DFT-PBEsol run on Ba2AlNbO6 in P4/mmm (remark: doubtful) finished: hole mass (harmonic mean over directions) = 1.385 m_e
DFT-r2SCAN run on ordered Hf0.5Ti0.5O2 in No. 113, (001) in-plane biaxial strain of +1%, no out-of-plane cell relaxation finished: hole mass (harmonic mean over directions) = 2.433 m_e
DFT-r2SCAN run on La2OSe2 in No. 36 (remark: doubtful) finished: hole mass (harmonic mean over directions) = 0.980 m_e
AK13 run on AlZnSbTe in No. 160 finished: hole mass (harmonic mean over directions) = 0.269 m_e
DFT-PBEsol run on MoNa2OCl5 in No. 107 finished: hole mass (harmonic mean over directions) = 1.814 m_e, largest spin moment on one atom = 0.824 μB
HSE03 run on antimony(III) fluoride in No. 194 (remark: doubtful) finished: hole mass (harmonic mean over directions) = 1.699 m_e
DFT (LDA) run on VCoGe in F-43m (remark: doubtful) finished: hole mass (harmonic mean over directions) = 0.689 m_e
DFT-PBEsol run on B5P2AsSb2 in No. 5 finished: hole mass (harmonic mean over directions) = 0.275 m_e, shear modulus (Hill average) = 120.0 GPa, Young's modulus (Hill average) = 277.7 GPa, Poisson's ratio (Hill average) = 0.157, Vickers hardness (empirical estimate) = 18.11 GPa
DFT-r2SCAN run on TaSn2Sc3Ca3O14 in No. 150, at a pressure of 6 GPa finished: hole mass (harmonic mean over directions) = 1.721 m_e
mBJ run on KRhSe2 in R-3m, +2% uniaxial strain along [0001], other dimensions held finished: hole mass (harmonic mean over directions) = 1.500 m_e
r2SCAN+D3(BJ)-ATM+SOC run on Pt2HfS3Se3 in No. 8 finished: hole mass (harmonic mean over directions) = 0.482 m_e
N12 run on ordered Mg0.5Zn0.5SiP2 in No. 82 finished: hole mass (harmonic mean over directions) = 0.346 m_e
DFT-r2SCAN run on Ba3La3LuO9 in R3 finished: hole mass (harmonic mean over directions) = 1.530 m_e
DFT-r2SCAN run on manganese cadmium selenide MnCd3Se4 in No. 111 finished: hole mass (harmonic mean over directions) = 0.420 m_e, highest zone-centre vibration of the computed cell = 226.6 cm⁻¹, largest spin moment on one atom = 4.444 μB
PBEsol+D3 run on Cd6S2Se3Te in Pm, -0.8% uniaxial strain along [001] finished: hole mass (harmonic mean over directions) = 0.197 m_e
PBEsol+D3(BJ) run on KIF2 in P63/mmc finished: hole mass (harmonic mean over directions) = 1.098 m_e, elastic constant C11 = 30.11 GPa, elastic constant C12 = 15.49 GPa, elastic constant C13 = 17.64 GPa, elastic constant C33 = 32.18 GPa
DFT-r2SCAN run on ordered Hg0.4Zn0.6S0.8Se0.2 in No. 44 finished: hole mass (harmonic mean over directions) = 0.282 m_e
DFT-r2SCAN run on Sr2ZnO3 in Imm2 (remark: doubtful) finished: hole mass (harmonic mean over directions) = 2.317 m_e
rev-vdW-DF2 run on arsenic monoselenide in No. 14, [010] axis strained uniaxially by +1% finished: hole mass (harmonic mean over directions) = 0.754 m_e, energy relative to the unstrained cell = 0.141 meV/atom, uniaxial stress, positive in tension = 0.183 GPa
r2SCAN+D3(BJ) run on PSe2 in No. 5 finished: hole mass (harmonic mean over directions) = 1.024 m_e
DFT (LDA) run on AlAgSiSe4 in No. 82 (remark: doubtful) finished: hole mass (harmonic mean over directions) = 1.181 m_e
r2SCAN+D4 run on ordered CaCd0.5Zn0.5Se2 in No. 160 finished: hole mass (harmonic mean over directions) = 0.537 m_e
rev-vdW-DF2 run on GeBi2Sb2Te7 in No. 156 (remark: doubtful: the gap is so narrow that the bands may be inverted) finished: hole mass (harmonic mean over directions) = 0.061 m_e
DFT-PBEsol run on elpasolite AlLiK2H6 finished: hole mass (harmonic mean over directions) = 0.563 m_e, median energy of the optical transitions = 6.446 eV
DFT-PBEsol run on ordered In0.4Ga0.4Al0.2P in No. 44 finished: hole mass (harmonic mean over directions) = 0.215 m_e, shear modulus (Hill average) = 41.76 GPa, Young's modulus (Hill average) = 106.1 GPa, Poisson's ratio (Hill average) = 0.271, Vickers hardness (empirical estimate) = 6.305 GPa
PBEsol+D3(BJ) run on lanthanum silver gold oxide La6AgAuO12 in No. 12 (remark: doubtful) finished: hole mass (harmonic mean over directions) = 1.992 m_e
DFT (LDA) run on ordered Mg0.25Cd0.75S0.5Se0.5 in No. 160 finished: hole mass (harmonic mean over directions) = 0.240 m_e
DFT (LDA) run on Al2Si2O7 in C2/m (remark: doubtful) finished: hole mass (harmonic mean over directions) = 2.338 m_e
r2SCAN-L run on thallium mercury rhodium iodide TlHgRhI6 in No. 149 finished: hole mass (harmonic mean over directions) = 0.946 m_e
rVV10 run on Hg3As2Br2 in P-1 finished: hole mass (harmonic mean over directions) = 0.185 m_e, shear modulus (Hill average) = 7.15 GPa, Young's modulus (Hill average) = 19.43 GPa, highest zone-centre vibration of the computed cell = 223.5 cm⁻¹, Poisson's ratio (Hill average) = 0.358
GLLB-SC run on orthorhombic CHN in Imm2 (remark: doubtful) finished: hole mass (harmonic mean over directions) = 3.370 m_e
DFT-PBEsol run on Cs2Au2ZrS3Se in P1 (remark: doubtful) finished: hole mass (harmonic mean over directions) = 0.729 m_e